{"formula": "La2Ir2Ga", "sg": "Immm", "xc": "r²SCAN", "bulk modulus B [GPa]": 108}
{"formula": "indium(III) phosphide", "xc": "HSE06+D3", "bulk modulus B [GPa]": 76, "measured": "bulk modulus 71.1 GPa (zincblende, ultrasonic)"}
{"formula": "NbVMo2B4", "sg": "Amm2", "xc": "r²SCAN", "bulk modulus B [GPa]": 300}
{"formula": "ScMoC2", "sg": "P63/mmc", "xc": "PBEsol", "bulk modulus B [GPa]": 259}
{"formula": "InVO4", "sg": "Cmcm", "xc": "rVV10", "bulk modulus B [GPa]": 78, "measured": "bulk modulus 69 GPa (CrVO4-type)"}
{"formula": "TaPd2Pt5", "sg": "I4/mmm", "xc": "r²SCAN", "bulk modulus B [GPa]": 241}
{"formula": "Sr2Ta2O7", "sg": "Cmc21", "xc": "r²SCAN", "bulk modulus B [GPa]": 125}
{"formula": "SrSn3Te4", "sg": "Cmmm", "xc": "r²SCAN+rVV10", "bulk modulus B [GPa]": 44}